[r2SCAN meta-GGA] tetragonal Ni4PdPt3 (P4/mmm, no. 123): average interband contribution to Im(ε) in the 800–2500 nm range = 46
[r2SCAN meta-GGA] TaNb2Co9 (R-3m): shear modulus = 68.3 GPa, tensile modulus = 187 GPa, Poisson's ratio = 0.37, ρ_calc = 10.5 g/cm3, bulk modulus = 243 GPa, Ranganathan–Ostoja-Starzewski anisotropy index = 4.2